Rh2FeIn (space group Fm-3m) by r2SCAN meta-GGA -> energy above the convex hull 18 meV atom⁻¹, E_coh per atom 4.84 eV atom⁻¹, total DOS at the Fermi energy 1.02 per eV per atom, unrenormalised electronic heat capacity coefficient 9.60 mJ/(mol K²), density ρ 10.46 g cm⁻³